Simulation summary

crystal; space group; theory; result
rhombohedral PbAl2ZrO6; R32, rhombohedral; r2SCAN; unit cell volume (hexagonal axes, Z = 3) 314.0 Å³
tetragonal ordered TiTa0.5Nb0.5NiGe5; I4/mmm, tetragonal; PBEsol; "cell volume 495.0 Å³; number of atoms in the cell 32; volume per atom 15.47 Å³"
K2MnSe2O6; R-3m; PBE+U; "conventional cell volume (hexagonal axes) 538.2 Å³; number of atoms in the cell 33; volume per atom 16.31 Å³"
CaLaNi4Sn2; P-6m2; r2SCAN; "volume of the unit cell 159.0 Å³; number of formula units Z 1"
tetragonal SrLi2SiTe4; I-42m, tetragonal; PBEsol; "unit cell volume (16 atoms) 463.5 Å³; volume per atom 28.97 Å³"
tetragonal Ca2TeSe2; I4/mmm, tetragonal; MACE-MPA-0 (machine-learned potential); "volume of the unit cell 279.1 Å³; number of atoms in the cell 10"
tetragonal Sr3Sc2O5Cl2; I4/mmm, tetragonal; r2SCAN; unit cell volume (Z = 2) 399.1 Å³
monoclinic SrCa2Tl2As4; C2/m, monoclinic; HSE06; "unit cell volume (18 atoms) 542.1 Å³; volume per atom 30.12 Å³"
Si-XII; -; PBEsol; "unit cell volume (hexagonal axes) 426.1 Å³; number of atoms in the cell 24"
Zr3Au2; I4/mmm; r2SCAN+SOC; unit-cell volume (Z = 2) 205.6 Å³
monoclinic Cu2HfSSe2; C2/m, monoclinic; WC; "cell volume V 470.5 Å³; number of atoms in the cell 24"
Cd6InSb; I4/mmm; OFR2; "unit cell volume (16 atoms) 373.0 Å³; volume per atom 23.31 Å³"